First-principles data

## Ca₂Mo₃O₈ (P1̄, #2)
hybrid DFT (HSE06) results
high-frequency dielectric constant: 4.56
refractive index n: 2.14
birefringence: 0.484
sub-gap reflectivity R: 0.131
electronic polarizability αe: 22.6 Å³ per formula unit

## C₆H₁₂CaO₁₄P₂ (P1̄, #2)
r²SCAN+rVV10 results
enthalpy of formation: -1.26 eV/atom

## cubic FeCo(110) on a cubic C(110) substrate
r²SCAN+rVV10 with HSE06 band edges results
remark: this method failed a lab check: a barrier's change between two metals on one substrate
Schottky barrier height for electrons: 4.03 eV
Schottky barrier height for holes: 1.27 eV

## Ca₇Sb₃N₂ (Cmmm, #65)
DFT (r2SCAN) results
wavelength of the reflectance dip: 720 nm
reflectivity at the dip wavelength: 21 %

## CaRhGa₄ (Cmcm, #63)
DFT (r2SCAN) results
electric field gradient (EFG) Vzz at calcium nuclei: 1.91 ×10²¹ V/m²
quadrupole asymmetry parameter for calcium: 0.09
Ca quadrupolar coupling constant CQ (absolute value): 1.89 MHz
highest Ca NQR frequency: 0.404 MHz
electric field gradient (EFG) Vzz at rhodium nuclei: 3.93 ×10²¹ V/m²
quadrupole asymmetry parameter for rhodium: 0.79

## K₂ZnMnF₆ (Fm3̄m, #225)
r²SCAN+U results
magnetic moment: 0.00 μB/atom

## TaSi₂ (I4/mmm, #139)
DFT (r2SCAN) results
enthalpy of formation: -0.37 eV/atom
observed: TaSi2 (P6222): formation enthalpy -27.9 kcal/mol (298 K)

## Sr₂CaMg₃Sn₄ (P4̄m2, #115)
DFT (r2SCAN) results
electron occupation of the 5s subshell per tin atom: 1.7
DOS-weighted average of E − EF over occupied Sn 5s states: -7.03 eV
electron occupation of the 5p subshell per tin atom: 4.0
DOS-weighted average of E − EF over occupied Sn 5p states: -1.77 eV

## cubic Rb₂MnF₆
r²SCAN+U results
electric field gradient (EFG) Vzz at rubidium nuclei: 0.00 ×10²¹ V/m²
electric field gradient (EFG) Vzz at manganese nuclei: 0.00 ×10²¹ V/m²
electric field gradient (EFG) Vzz at fluorine nuclei: 12.7 ×10²¹ V/m²
quadrupole asymmetry parameter for fluorine: 0.00

## CaMn₄O₆ (P2₁, #4)
hybrid DFT (HSE06) results
calculated Eg: 2.12 eV

## Rb₄PdP₂Se₈ (P1̄, #2)
r²SCAN+rVV10 results
energy above the convex hull: 0.0 meV/atom
atomization energy per atom: 3.28 eV/atom
density: 4.10 g/cc

## Au₁₂Ge (Im3̄, #204)
DFT (r2SCAN) results
electron occupation of the 5d subshell per gold atom: 9.7
DOS-weighted average of E − EF over occupied Au 5d states: -4.26 eV
electron occupation of the 4s subshell per germanium atom: 1.7
DOS-weighted average of E − EF over occupied Ge 4s states: -8.61 eV
electron occupation of the 4p subshell per germanium atom: 2.9
DOS-weighted average of E − EF over occupied Ge 4p states: -4.89 eV